crystal  case  functional  remark  result  experimental value
LaBi(100) on a CdTe(100) substrate  -  r2SCAN+rVV10 with HSE06 band edges  this method failed a lab check: a barrier's change between two metals on one substrate  electron injection barrier 0.51 eV; hole injection barrier 0.78 eV  -
interface between amorphous ScTaO4 and 4H-SiC  -  r2SCAN with hybrid band edges  a learned potential made the glass; this method failed a lab check: barrier for electrons  E_c(ScTaO4) - E_c(4H-SiC) 0.442 eV  -
Re(10-10) on a RbLaS2(10-14) substrate  -  r2SCAN+rVV10 with HSE06 band edges  this method failed a lab check: a barrier's change between two metals on one substrate  electron injection barrier 0.59 eV; hole injection barrier 2.84 eV  -
VSi2 on Si(111), with W segregated at the interface  -  r2SCAN with HSE06 band edges  this method failed its lab check  electron injection barrier 0.59 eV; hole injection barrier 0.53 eV  -
ScAl3(110) on a Ca2SiO4(100) substrate  -  r2SCAN+rVV10 with HSE06 band edges  this method failed a lab check: a barrier's change between two metals on one substrate  electron injection barrier 1.59 eV; hole injection barrier 4.34 eV  -
PtSi on InAs(001)  -  r2SCAN with HSE06 band edges  this method failed a lab check: a barrier's change between two contacts on one III–V crystal; this method failed a lab check: a barrier's change between two nitrides or other such compounds on Si or Ge  electron injection barrier -0.379 eV; hole injection barrier 0.629 eV  -
1L arsenene supported on W(100)  -  r2SCAN+rVV10 with HSE06 band edges  the sheet didn't stay whole; this method failed a lab check: a barrier's change between two contacts, against spectra  electron injection barrier 1.013 eV; hole injection barrier 1.092 eV  -
NbSi2 on InAs(001)  -  r2SCAN with HSE06 band edges  this method failed a lab check: a barrier's change between two contacts on one III–V crystal; this method failed a lab check: a barrier's change between two nitrides or other such compounds on Si or Ge  electron injection barrier -0.328 eV; hole injection barrier 0.577 eV  -
HoS(100) on a GaAs(100) substrate, lattice match 2  -  r2SCAN+rVV10 with HSE06 band edges  this method failed a lab check: a barrier's change between two metals on one substrate; 4f levels left out  electron injection barrier 0.722 eV; hole injection barrier 0.584 eV  -
Im-3m Cs(111) on P312 SrGeTeO6(11-22)  -  r2SCAN+rVV10 with HSE06 band edges  this method failed a lab check: a barrier's change between two metals on one substrate  electron injection barrier 0.41 eV; hole injection barrier 4.84 eV  -
ZrNi3(10-10) on a SrCN2(01-12) substrate  -  r2SCAN+rVV10 with HSE06 band edges  this method failed a lab check: a barrier's change between two metals on one substrate  electron injection barrier 1.76 eV; hole injection barrier 2.65 eV  -
interstitial fluorine at the interface between C49-TiSi2(010) and Si(001)  1.69×10¹⁴ per cm²  DFT (r2SCAN)  another sort of site lies lower; a lone dopant may differ; an idealized interface; this method failed its lab check  electron Schottky barrier height 0.43 eV; p-type SBH 0.35 eV  -
NiGe on SiGe(001)  -  r2SCAN with HSE06 band edges  -  electron injection barrier 0.70 eV; hole injection barrier 0.33 eV  -
Ag(111) on a rhombohedral MoS2(0001) substrate  -  r2SCAN+rVV10 with HSE06 band edges  this method failed a lab check: a barrier's change between two metals on one substrate  electron injection barrier 0.373 eV; hole injection barrier 1.04 eV  -
YTe on ZnO(0001)  -  r2SCAN with HSE06 band edges  this method failed its lab check  electron injection barrier -0.31 eV; hole injection barrier 2.81 eV  -
Rh2Si on Si(111), with H segregated at the interface  -  r2SCAN with HSE06 band edges  this method failed its lab check  electron injection barrier 0.71 eV; hole injection barrier 0.41 eV  -
LaH2(110) on a UO3(110) substrate  -  r2SCAN+rVV10 with HSE06 band edges  this method failed a lab check: a barrier's change between two metals on one substrate  electron injection barrier 0.329 eV; hole injection barrier 2.01 eV  -
Fm-3m Pt(111) on Pca21 ZrO2(110)  -  r2SCAN+rVV10 with HSE06 band edges  this method failed a lab check: a barrier's change between two metals on one substrate  electron injection barrier 2.73 eV; hole injection barrier 2.77 eV  -
Cu on GaP(001)  -  r2SCAN with HSE06 band edges  this method failed a lab check: a barrier's change between two contacts on one III–V crystal; this method failed a lab check: a barrier's change between two nitrides or other such compounds on Si or Ge  electron injection barrier 1.19 eV; hole injection barrier 1.04 eV  Cu on GaP: Schottky barrier for electrons 1.2 eV (300 K)
Ru(0001) on PbO(001) (litharge structure)  -  r2SCAN+rVV10 with HSE06 band edges  -  electron injection barrier 0.68 eV  -
V3B2 on GaN(000-1)  -  r2SCAN with HSE06 band edges  this method failed its lab check  electron injection barrier 1.01 eV; hole injection barrier 2.14 eV  -
TiN(001)/Si(001) interface  -  hybrid DFT (HSE06)  an idealized interface; the same calculation in r2SCAN failed its lab check  electron Schottky barrier height 0.68 eV; p-type SBH 0.47 eV  -
Ta6S(001) on an Y3GaO6(110) substrate  -  r2SCAN+rVV10 with HSE06 band edges  this method failed a lab check: a barrier's change between two metals on one substrate  electron injection barrier 1.33 eV; hole injection barrier 4.11 eV  -
Fm-3m LaS(100) on Pa-3 PtP2(100)  -  r2SCAN+rVV10 with HSE06 band edges  this method failed a lab check: a barrier's change between two metals on one substrate  electron injection barrier 1.32 eV; hole injection barrier 0.440 eV  -